First-principles data

DFT-r2SCAN run on monoclinic Ni3PtSi4 (Pm) finished: volume of the unit cell = 101.8 Å³, number of atoms in the cell = 8
DFT-r2SCAN run on La3Pt6Zn2 (Im-3m) finished: cell volume V = 909.9 Å³, number of atoms in the cell = 44
AM05 run on Bi4SeS3I4 (Pm) (remark: doubtful: it relaxed to a cell whose proportions differ from the given one's by over 8%) finished: unit cell volume (12 atoms) = 409.1 Å³
PET-OMat-S (machine-learned potential) run on orthorhombic HInO2 (Pmn21) finished: unit cell volume (8 atoms) = 83.55 Å³
DFT-HSE06 run on tetragonal V2N (P42/mnm) finished: volume of the unit cell (Z = 2) = 61.75 Å³
MACE-MPA-0 (machine-learned potential) run on CuAl2-type Ta2Ni (I4/mcm) finished: unit cell volume = 188.9 Å³, number of atoms in the cell = 12
DFT-r2SCAN run on monoclinic Li4TiGeO6 (C2/m) finished: unit cell volume = 411.8 Å³, number of atoms in the cell = 48
DFT-r2SCAN run on tetragonal MgScZr (I4mm) finished: unit-cell volume = 140.6 Å³, number of atoms in the cell = 6
DFT (LDA) run on cubic In (Im-3m) finished: volume of the unit cell (2 atoms) = 49.64 Å³, volume per atom = 24.82 Å³
DFT-r2SCAN run on chalcopyrite CdGeAs2 (I-42d) finished: unit cell volume (16 atoms) = 404.2 Å³, volume per atom = 25.26 Å³
DFT-r2SCAN run on thortveitite-type Mg2As2O7 finished: cell volume (Z = 2) = 259.9 Å³
DFT-PBEsol run on trigonal Pb2ZnTe3 (P-3m1) finished: unit-cell volume = 177.3 Å³, number of atoms in the cell = 6
DFT-PBEsol run on monoclinic InGaAl2P4 (Cm) finished: volume of the conventional unit cell = 346.2 Å³, number of atoms in the cell = 16
DFT-r2SCAN run on EuYbH2Br2 (P4mm) finished: cell volume V (Z = 1) = 121.2 Å³
OFR2 run on tetragonal Ni2AuPb (P4/mmm) finished: volume of the conventional unit cell (4 atoms) = 60.24 Å³, volume per atom = 15.06 Å³
DFT-HSE06 run on hexagonal LaZnSi (P-6m2) finished: cell volume = 68.04 Å³, number of formula units Z = 1